We ran r2SCAN+U shifted to the HSE06 gap on orthorhombic La₃O₆Ti (Cmc2₁) and found that its calculated absorption onset relative to the band gap is 0.12 eV, its photon energy at which the direct absorption coefficient reaches 10 μm⁻¹ is 5.73 eV, its coefficient of direct absorption for 589 nm light is 6.2 per μm and its ideal PCE at 0.5 μm absorber thickness (direct transitions only) is 22.0 %.

When monoclinic Cl₄In₂KTl (P2/m) is calculated with r2SCAN+rVV10 shifted to the HSE06 gap, the calculated absorption onset relative to the band gap is 0.07 eV, the photon energy at which the direct absorption coefficient reaches 10 μm⁻¹ is 3.55 eV, the coefficient of direct absorption for 589 nm light is 0.00 per μm and the ideal PCE at 0.5 μm absorber thickness (direct transitions only) is 10.1 %.

When triclinic Ni₃O₁₄P₄ (P1) is calculated with r2SCAN+U shifted to the HSE06 gap, the calculated absorption onset relative to the band gap is 0.10 eV, the photon energy at which the direct absorption coefficient reaches 10 μm⁻¹ is 0.85 eV, the coefficient of direct absorption for 589 nm light is 14 per μm and the ideal PCE at 0.5 μm absorber thickness (direct transitions only) is 22.3 %.

We ran r2SCAN shifted to the HSE06 gap on AgCuCdCl4 (Imma) and found that its calculated absorption onset relative to the band gap is 0.91 eV, its photon energy at which the direct absorption coefficient reaches 10 μm⁻¹ is 4.40 eV, its coefficient of direct absorption for 589 nm light is 0.00 per μm and its ideal PCE at 0.5 μm absorber thickness (direct transitions only) is 6.8 %.

We ran r2SCAN shifted to the HSE06 gap on tetragonal Al₂SSi (I4̄2d) and found that its calculated absorption onset relative to the band gap is 0.56 eV, its photon energy at which the direct absorption coefficient reaches 10 μm⁻¹ is 2.81 eV, its coefficient of direct absorption for 589 nm light is 0.00 per μm and its ideal PCE at 0.5 μm absorber thickness (direct transitions only) is 11.6 %.

We ran r2SCAN shifted to the HSE06 gap on NbVCo2Si2 (Pm) and found that its calculated absorption onset relative to the band gap is 0.46 eV, its photon energy at which the direct absorption coefficient reaches 10 μm⁻¹ is 2.25 eV, its coefficient of direct absorption for 589 nm light is 4.2 per μm and its ideal PCE at 0.5 μm absorber thickness (direct transitions only) is 18.9 %.

We ran r2SCAN+rVV10 shifted to the HSE06 gap on monoclinic HfS₆Zr (Pm) and found that its calculated absorption onset relative to the band gap is 0.35 eV, its photon energy at which the direct absorption coefficient reaches 10 μm⁻¹ is 2.72 eV, its coefficient of direct absorption for 589 nm light is 0.30 per μm and its ideal PCE at 0.5 μm absorber thickness (direct transitions only) is 15.1 %.

When monoclinic F₆LiMoTl (C2) is calculated with r2SCAN+U shifted to the HSE06 gap, the calculated absorption onset relative to the band gap is 0.07 eV, the photon energy at which the direct absorption coefficient reaches 10 μm⁻¹ is 5.87 eV, the coefficient of direct absorption for 589 nm light is 0.00 per μm and the ideal PCE at 0.5 μm absorber thickness (direct transitions only) is 4.1 %.

We ran r2SCAN shifted to the HSE06 gap on tetragonal As₄CdSi₂Zn (I4̄) and found that its calculated absorption onset relative to the band gap is 0.14 eV, its photon energy at which the direct absorption coefficient reaches 10 μm⁻¹ is 2.55 eV, its coefficient of direct absorption for 589 nm light is 2.9 per μm and its ideal PCE at 0.5 μm absorber thickness (direct transitions only) is 24.5 %.

We ran r2SCAN+rVV10 shifted to the HSE06 gap on hexagonal Bi₂CsK₃Zn (P6₃/mmc) and found that its calculated absorption onset relative to the band gap is 0.54 eV, its photon energy at which the direct absorption coefficient reaches 10 μm⁻¹ is 1.93 eV, its coefficient of direct absorption for 589 nm light is 16 per μm and its ideal PCE at 0.5 μm absorber thickness (direct transitions only) is 19.0 %.

We ran r2SCAN+rVV10 shifted to the HSE06 gap on monoclinic K₃Te₆UY₂ (C2/m) and found that its calculated absorption onset relative to the band gap is 0.06 eV, its photon energy at which the direct absorption coefficient reaches 10 μm⁻¹ is 3.55 eV, its coefficient of direct absorption for 589 nm light is 3.0 per μm and its ideal PCE at 0.5 μm absorber thickness (direct transitions only) is 28.0 %.

We ran r2SCAN+rVV10 shifted to the HSE06 gap on orthorhombic As₂BaHgSr (Cmc2₁) and found that its calculated absorption onset relative to the band gap is 0.23 eV, its photon energy at which the direct absorption coefficient reaches 10 μm⁻¹ is 1.82 eV, its coefficient of direct absorption for 589 nm light is 14 per μm and its ideal PCE at 0.5 μm absorber thickness (direct transitions only) is 20.5 %.

We ran r2SCAN+rVV10 shifted to the HSE06 gap on monoclinic BrI₂NbO (C2) and found that its calculated absorption onset relative to the band gap is 0.13 eV, its photon energy at which the direct absorption coefficient reaches 10 μm⁻¹ is 2.32 eV, its coefficient of direct absorption for 589 nm light is 2.2 per μm and its ideal PCE at 0.5 μm absorber thickness (direct transitions only) is 22.4 %.

When Cu8Fe2O5(PO4)4 (C2) is calculated with r2SCAN+U shifted to the HSE06 gap, the calculated absorption onset relative to the band gap is 0.01 eV, the photon energy at which the direct absorption coefficient reaches 10 μm⁻¹ is 2.74 eV, the coefficient of direct absorption for 589 nm light is 0.00 per μm and the ideal PCE at 0.5 μm absorber thickness (direct transitions only) is 14.4 %.

When monoclinic Au₂F₈Pt (P2₁/c) is calculated with r2SCAN shifted to the HSE06 gap, the calculated absorption onset relative to the band gap is 0.49 eV, the photon energy at which the direct absorption coefficient reaches 10 μm⁻¹ is 3.37 eV, the coefficient of direct absorption for 589 nm light is 0.00 per μm and the ideal PCE at 0.5 μm absorber thickness (direct transitions only) is 7.9 %.

When monoclinic FeS₅U₂ (C2/c) is calculated with r2SCAN shifted to the HSE06 gap, the calculated absorption onset relative to the band gap is 0.02 eV, the photon energy at which the direct absorption coefficient reaches 10 μm⁻¹ is 1.92 eV, the coefficient of direct absorption for 589 nm light is 17 per μm and the ideal PCE at 0.5 μm absorber thickness (direct transitions only) is 25.5 %.

We ran r2SCAN+rVV10 shifted to the HSE06 gap on orthorhombic INpTe (Pmmn) and found that its calculated absorption onset relative to the band gap is 0.08 eV, its photon energy at which the direct absorption coefficient reaches 10 μm⁻¹ is 2.35 eV, its coefficient of direct absorption for 589 nm light is 3.6 per μm and its ideal PCE at 0.5 μm absorber thickness (direct transitions only) is 23.1 %.

When orthorhombic Ag₃AsSe₄ (Pmn2₁) is calculated with r2SCAN+rVV10 shifted to the HSE06 gap, the calculated absorption onset relative to the band gap is 0.12 eV, the photon energy at which the direct absorption coefficient reaches 10 μm⁻¹ is 1.88 eV, the coefficient of direct absorption for 589 nm light is 21 per μm and the ideal PCE at 0.5 μm absorber thickness (direct transitions only) is 26.5 %.

When hexagonal MoSe₂Te₄W₂ (P6̄m2) is calculated with r2SCAN+rVV10 shifted to the HSE06 gap, the calculated absorption onset relative to the band gap is 0.91 eV, the photon energy at which the direct absorption coefficient reaches 10 μm⁻¹ is 1.68 eV, the coefficient of direct absorption for 589 nm light is 21 per μm and the ideal PCE at 0.5 μm absorber thickness (direct transitions only) is 6.3 %.

When triclinic Ca₃N₅Y₃ (P1̄) is calculated with r2SCAN shifted to the HSE06 gap, the calculated absorption onset relative to the band gap is 0.04 eV, the photon energy at which the direct absorption coefficient reaches 10 μm⁻¹ is 2.04 eV, the coefficient of direct absorption for 589 nm light is 11 per μm and the ideal PCE at 0.5 μm absorber thickness (direct transitions only) is 22.7 %.

When triclinic Mg₄N₄V (P1̄) is calculated with r2SCAN shifted to the HSE06 gap, the calculated absorption onset relative to the band gap is 0.04 eV, the photon energy at which the direct absorption coefficient reaches 10 μm⁻¹ is 0.54 eV, the coefficient of direct absorption for 589 nm light is 12 per μm and the ideal PCE at 0.5 μm absorber thickness (direct transitions only) is 11.3 %.

When rhombohedral CdK₂S₈Zr₃ (R3m) is calculated with r2SCAN+rVV10 shifted to the HSE06 gap, the calculated absorption onset relative to the band gap is 0.21 eV, the photon energy at which the direct absorption coefficient reaches 10 μm⁻¹ is 2.28 eV, the coefficient of direct absorption for 589 nm light is 0.00 per μm and the ideal PCE at 0.5 μm absorber thickness (direct transitions only) is 16.2 %.

We ran r2SCAN+U+rVV10 shifted to the HSE06 gap on tetragonal Cl₅MoSTl₂ (I4mm) and found that its calculated absorption onset relative to the band gap is 0.38 eV, its photon energy at which the direct absorption coefficient reaches 10 μm⁻¹ is 2.54 eV, its coefficient of direct absorption for 589 nm light is 0.00 per μm and its ideal PCE at 0.5 μm absorber thickness (direct transitions only) is 15.0 %.

When orthorhombic La₃O₄Se₃Yb (Amm2) is calculated with r2SCAN shifted to the HSE06 gap, the calculated absorption onset relative to the band gap is 0.02 eV, the photon energy at which the direct absorption coefficient reaches 10 μm⁻¹ is 1.83 eV, the coefficient of direct absorption for 589 nm light is 29 per μm and the ideal PCE at 0.5 μm absorber thickness (direct transitions only) is 26.7 %.

When monoclinic CCl₁₈Rb₄Zr₆ (C2/m) is calculated with r2SCAN+rVV10 shifted to the HSE06 gap, the calculated absorption onset relative to the band gap is 0.02 eV, the photon energy at which the direct absorption coefficient reaches 10 μm⁻¹ is 1.94 eV, the coefficient of direct absorption for 589 nm light is 0.91 per μm and the ideal PCE at 0.5 μm absorber thickness (direct transitions only) is 10.4 %.

We ran r2SCAN shifted to the HSE06 gap on IrSe2 (Pnma) and found that its calculated absorption onset relative to the band gap is 0.42 eV, its photon energy at which the direct absorption coefficient reaches 10 μm⁻¹ is 1.68 eV, its coefficient of direct absorption for 589 nm light is 33 per μm and its ideal PCE at 0.5 μm absorber thickness (direct transitions only) is 16.5 %.

When LiTl2AgF8 (P-1) is calculated with r2SCAN shifted to the HSE06 gap, the calculated absorption onset relative to the band gap is 0.12 eV, the photon energy at which the direct absorption coefficient reaches 10 μm⁻¹ is 4.93 eV, the coefficient of direct absorption for 589 nm light is 4.6 per μm and the ideal PCE at 0.5 μm absorber thickness (direct transitions only) is 29.4 %.

When monoclinic Ag₂STe₃Y₂ (Cm) is calculated with r2SCAN+rVV10 shifted to the HSE06 gap, the calculated absorption onset relative to the band gap is 0.65 eV, the photon energy at which the direct absorption coefficient reaches 10 μm⁻¹ is 2.40 eV, the coefficient of direct absorption for 589 nm light is 3.2 per μm and the ideal PCE at 0.5 μm absorber thickness (direct transitions only) is 18.1 %.

We ran r2SCAN+rVV10 shifted to the HSE06 gap on S (P212121) and found that its calculated absorption onset relative to the band gap is 0.32 eV, its photon energy at which the direct absorption coefficient reaches 10 μm⁻¹ is 3.48 eV, its coefficient of direct absorption for 589 nm light is 0.00 per μm and its ideal PCE at 0.5 μm absorber thickness (direct transitions only) is 6.8 %.

When Cs3Ce2PuTe6 (C2/m) is calculated with r2SCAN+rVV10 shifted to the HSE06 gap, the calculated absorption onset relative to the band gap is 0.33 eV, the photon energy at which the direct absorption coefficient reaches 10 μm⁻¹ is 3.50 eV, the coefficient of direct absorption for 589 nm light is 0.00 per μm and the ideal PCE at 0.5 μm absorber thickness (direct transitions only) is 5.4 %.

We ran r2SCAN+U shifted to the HSE06 gap on tetragonal CeCrO₆Zr (P4₂nm) and found that its calculated absorption onset relative to the band gap is 0.02 eV, its photon energy at which the direct absorption coefficient reaches 10 μm⁻¹ is 2.13 eV, its coefficient of direct absorption for 589 nm light is 8.3 per μm and its ideal PCE at 0.5 μm absorber thickness (direct transitions only) is 22.8 %.

We ran r2SCAN shifted to the HSE06 gap on monoclinic LaP₂ (P2₁/c) and found that its calculated absorption onset relative to the band gap is 1.16 eV, its photon energy at which the direct absorption coefficient reaches 10 μm⁻¹ is 1.64 eV, its coefficient of direct absorption for 589 nm light is 26 per μm and its ideal PCE at 0.5 μm absorber thickness (direct transitions only) is 1.2 %.